DFT results

- MgTeCl6 in P-31c, #163: r²SCAN+rVV10 magnetic moment 0.0 μB/atom